| crystal | symmetry | case | functional | electronic heat capacity coefficient γ [mJ/(mol K²)] |
|---|---|---|---|---|
| RhCo$_{3}$ | P6$_{3}$/mmc | (0001)-oriented surface, film thickness 8.1 Å | PBEsol+DMFT | 67.08 |